{"compound": "cubic perovskite BaNbO3", "space_group": "Pm-3m", "method": "DFT-r2SCAN", "lowest of the three principal plasma energies [eV]": 4.67, "ωp,mid/ωp,max (principal values)": 1, "flat-surface solar absorptance [%]": 38, "visible light transmission (VLT) at 10 nm film thickness [%]": 97, "plasmonic figure of merit −ε′/ε″ at 633 nm": 3.26, "reflectance R at λ = 633 nm [%]": 74}
{"compound": "rhombohedral InAl4P3Sb2", "space_group": "R3m", "method": "DFT-PBEsol", "transverse elastic wave velocity in the polycrystal [km/s]": 3.016, "ΘD (elastic) [K]": 343.6}
{"compound": "monoclinic CsNb(PO4)2(11-2) surface", "space_group": "C2/m", "system": "terminated by 2 O over O, from the bulk band edges", "method": "DFT-HSE06", "surface electron affinity (EA) [eV]": 4.75}
{"compound": "A15 Ta3Au", "method": "SCAN+rVV10", "near-Fermi-level density of states (DOS, window half-width ≈ 0.2 eV) [states/eV per atom]": 1.363}
{"compound": "monoclinic Ca4HoO(BO3)3", "space_group": "Cm", "system": "for T = 300 K", "method": "DFT-r2SCAN", "percentage ratio of third-order to harmonic forces under classical thermal sampling": 14}
{"compound": "cubic mercury cadmium selenide HgCd3Se4", "space_group": "P-43m", "system": "H_i center, at the allowed chemical potentials that minimize its formation energy", "method": "r²SCAN+rVV10 with HSE06 band edges", "charge-state +1 formation energy (EF at the VB maximum) [eV]": 0.55, "charge-state 0 formation energy (EF at the VB maximum) [eV]": 1.61}
{"compound": "tetragonal LaSeS", "space_group": "P4/nmm", "method": "DFT-r2SCAN", "electronic DOS at the Fermi energy [per eV per atom]": 0.15}
{"compound": "tetragonal neptunium chloride NpCl4", "space_group": "I4_1/amd", "method": "r²SCAN+rVV10 and HSE06", "clamped-ion dielectric permittivity ε(∞)": 4.12, "lattice contribution to the static dielectric constant": 10.5, "refraction index": 2.03, "optical birefringence": 0.174, "R (below Eg)": 0.115, "electronic contribution to the polarizability [Å³ per formula unit]": 15.6}